DFT results

According to r2SCAN meta-GGA, AlNiTi (P-62m, No. 189) has a width of hyperbolic range of 0.13 eV and a mean interband ε2 from 800 to 2500 nm of 38.